compound  space group  method  remark  result
Zr-Cu-Pb compound ZrCuPb  P6$_3$/mmc  PET-OMAD-S (machine-learned potential)  -  conventional cell volume (Z = 2) 114.3 Å³
Ta-W compound TaW$_7$  Im$\bar{3}$m  EAM (force field)  -  conventional cell volume (16 atoms) 256.9 Å³
L12 CrPd3  Pm-3m  r2SCAN  not the ground state  conventional cell volume 58.92 Å³; number of formula units Z 1
Mg-Sn compound Mg$_5$Sn$_6$  C2/m  r2SCAN  -  conventional cell volume 550.9 Å³; number of formula units Z 2
LiBC2O4F2·2H2O  P21/c  r2SCAN+rVV10  -  conventional cell volume (Z = 4) 603.5 Å³
magnesium cadmium zinc oxide (MgCd$_3$Zn$_2$O$_6$)  Cm  PBEsol  -  conventional cell volume (24 atoms) 275.6 Å³
actinium iron oxide (AcFeO$_3$)  Pm$\bar{3}$m  r2SCAN+U  -  conventional cell volume (Z = 1) 63.05 Å³; volume per atom 12.61 Å³
Pd-Au-Sn compound PdAu$_3$Sn$_6$  P3m1  PBEsol  -  conventional cell volume (Z = 1) 231.7 Å³
NaCl$_2$F  P4/mmm  PBEsol  -  conventional cell volume 79.88 Å³; number of atoms in the cell 4; volume per atom 19.97 Å³
HfZrS$_2$Se$_2$  C2  LDA  -  conventional cell volume 641.1 Å³; number of formula units Z 4
Li-Ca-Os compound LiCa$_2$Os$_3$  R$\bar{3}$m  r2SCAN  -  conventional cell volume (hexagonal axes, 18 atoms) 324.0 Å³
CaCuSnS2  Pm  r2SCAN  -  conventional cell volume (Z = 16) 1714 Å³; volume per atom 21.43 Å³
potassium bismuth zirconium oxide (KBiZr$_2$O$_6$)  R3  HSE12s  -  conventional cell volume (hexagonal axes, 30 atoms) 426.7 Å³
CsGaS$_2$-mC16  -  r2SCAN+rVV10  -  conventional cell volume 482.7 Å³; number of formula units Z 4; volume per atom 30.17 Å³
MnBr$_2$ (manganous bromide)  P$\bar{3}$m1  r2SCANh  -  conventional cell volume 84.75 Å³; number of formula units Z 1; volume per atom 28.25 Å³
Co-Ni-Al compound CoNi$_2$Al$_3$  P4/mmm  PET-OMAD-S (machine-learned potential)  -  conventional cell volume 69.47 Å³; number of atoms in the cell 6